Simulation summary

[r2SCAN meta-GGA] CaLuO₄B [Pnma, no. 62]: E_above_hull = 0.0 meV atom⁻¹, cohesive energy Ec = 6.80 eV/atom, calculated density = 5.57 g/cc
[r²SCAN+rVV10] Sn₆AsTe₃S₂ [C2/m, no. 12]: unscreened Drude plasma energy = 3.64 eV, lowest unscreened intraband plasma energy over electric-field directions = 3.45 eV, lowest plasmon energy = 15.43 eV, Q_LSP (−ε′/ε″) at 633 nm = 0.12, solar absorptance αs (opaque) = 37 %, luminous transmittance T_lum for a 10 nm thin film = 10 %
[r2SCAN meta-GGA] MnMoTi₃ [Cmcm, no. 63]: electric field gradient Vzz at Mo = -1.19 ×10²¹ V/m², ηQ(Mo) = 0.33, magnitude of the Mo quadrupole coupling constant = 0.631 MHz, frequency of the uppermost Mo NQR line = 0.185 MHz, electric field gradient Vzz at Mn = -0.89 ×10²¹ V/m², ηQ(Mn) = 0.52
[r²SCAN with HSE06 band edges] AlGa₂N₃ [Imm2, no. 44], vacancy on the N sublattice, Wyckoff position 4d (0, 0.16, 0.76): ε(3+/2+) − Ev = 0.38 eV, Ec − ε(3+/2+) = 3.38 eV, ε(2+/1+) − Ev = 0.51 eV, Ec − ε(2+/1+) = 3.26 eV, ε(1+/0) − Ev = 3.17 eV, Ec − ε(1+/0) = 0.59 eV
[HSE06+D3(BJ)] Er₂CCl₂ [P3̄m1, no. 164]: reciprocal of the direction-averaged inverse hole effective mass = 0.977 mₑ, maximum local spin moment = 2.991 μ_B
[r2SCAN meta-GGA] CaBa₂C₆O₆N₆ [R3̄, no. 148]: root-mean-square displacement of oxygen along the c axis at 298 K = 0.138 angstrom, root-mean-square displacement of oxygen perpendicular to the c axis at 298 K = 0.092 angstrom, root-mean-square displacement of nitrogen along the c axis at 298 K = 0.141 angstrom, root-mean-square displacement of nitrogen perpendicular to the c axis at 298 K = 0.083 angstrom
[r²SCAN+rVV10] Sr3SnN [Pm-3m]: average on-site force constant of Sr = 66 N/m, average on-site force constant of Sn = 40 N/m, average on-site force constant of N = 74 N/m
[r2SCAN meta-GGA] wurtz-kesterite SnZnLi₂Se₄, neutral vacancy on the Zn sublattice, Zn-rich growth conditions: defect formation energy = 3.50 eV
[DFT (PBEsol)] AlMo₅Nb₆ [Immm, no. 71]: calculated band gap = 0.00 eV
[r²SCAN+rVV10 shifted to the HSE06 gap] C₆H₁₄Cl₃N₂NaO₈ [P1̄, no. 2]: real part of the refractive index for E ∥ a at 589 nm = 1.55, principal refractive index at 589 nm (axis inclined 33° to c) = 1.77, refractive index at 589 nm in a direction 20° from the b axis = 1.79
[r2SCAN meta-GGA] Ga₁₃Ru₂ [P1̄, no. 2]: number of electrons in occupied 4d states per Ru atom = 7.5, centre of gravity of the occupied Ru 4d states with respect to the Fermi energy = -2.73 eV, number of electrons in occupied 4s states per Ga atom = 1.0, centre of gravity of the occupied Ga 4s states with respect to the Fermi energy = -6.47 eV, number of electrons in occupied 4p states per Ga atom = 1.9, centre of gravity of the occupied Ga 4p states with respect to the Fermi energy = -4.35 eV
[r2SCAN meta-GGA] Ti3O3N2 [Cmcm]: temperature derivative of the valence band maximum energy at 300 K without thermal expansion = -0.01 meV/K, shift of the valence band top due to zero-point vibrations in a fixed cell = 114 meV, VB edge energy shift ΔEv at 300 K excluding lattice expansion = 105 meV
[r2SCAN meta-GGA] CsLu(SeO4)2 [P-3]: elastic modulus c11 = 39.2 GPa, elastic modulus c12 = 1.1 GPa, elastic modulus c13 = 11.0 GPa, elastic modulus c33 = 22.3 GPa, elastic modulus c44 = 15.1 GPa, elastic modulus c14 = 0.9 GPa
[r2SCAN meta-GGA] KCm(NH₂)₄ [C2/c, no. 15]: electric field gradient Vzz at K = 1.85 ×10²¹ V/m², ηQ(K) = 0.56, magnitude of the K quadrupole coupling constant = 2.69 MHz, frequency of the uppermost K NQR line = 1.41 MHz
[r2SCAN meta-GGA] VHf₃P₄ [P3m1, no. 156]: electric field gradient Vzz at V = 2.42 ×10²¹ V/m², ηQ(V) = 0.60, magnitude of the V quadrupole coupling constant = 3.05 MHz, frequency of the uppermost V NQR line = 0.628 MHz
[MS1] Bi₄Sb₂SeTe₈, neutral Se on the Sb site in a sheet, periodic cell with 30 atoms: calculated largest Eg near the Fermi energy = 0.323 eV, calculated occupied-unoccupied gap = 0.000 eV
[DFT (PBEsol)] Ru₃V₃NbTa₂Ti₃ [Cmm2, no. 35]: mean density of states in a window of roughly ±0.4 eV centred on EF = 0.939 states/eV per atom, Hill shear modulus = 91.00 GPa, VRH-averaged elastic modulus E = 238.3 GPa, Poisson's ratio (Voigt–Reuss–Hill average) = 0.309, longitudinal wave speed cL in a polycrystal = 5.788 km/s, polycrystalline shear wave velocity = 3.041 km/s
[DFT (PBEsol)] Fe3Ge [Pm-3m]: net magnetic moment μ = 1.56 μB/atom; vs experimental value: saturation moment per atom = 1.65 μB (cubic L1_2 (ε1), 0 K)
[r²SCAN+rVV10 with HSE06 band edges] single-layer WS₂/ZrN(100) (remark: this method failed a lab check: a barrier's change between two contacts, against spectra): Ec − EF at the interface = 0.214 eV, EF − Ev at the interface = 1.853 eV
[HSE06 hybrid DFT] silver plumbite [C2/c, no. 15]: calculated Eg^dir = 2.65 eV, calculated Eg^SOC = 2.18 eV, calculated min. direct gap (incl. SOC) = 2.57 eV
[SG4] NbTa₃Hf₄N₄ [I4mm, no. 107]: mean density of states in a window of roughly ±0.4 eV centred on EF = 0.469 states/eV per atom, HfNbN–HfTaN mixing energy (P4/nmm endmembers as reference) = -0.255 meV atom⁻¹
[r²SCAN+rVV10] InGeF₅ [C2/m, no. 12]: calculated band gap = 3.01 eV
[r2SCAN meta-GGA] Sm2Pt3Ge5 [Ibam]: calculated density = 11 g/cc
[MACE-MPA-0 (machine-learned potential)] Ni₃PtSr₂ [R3̄m, no. 166]: Hill shear modulus = 37.31 GPa, VRH-averaged elastic modulus E = 97.87 GPa, C11 = 135.9 GPa, C12 = 57.14 GPa, C13 = 63.35 GPa, C33 = 140.8 GPa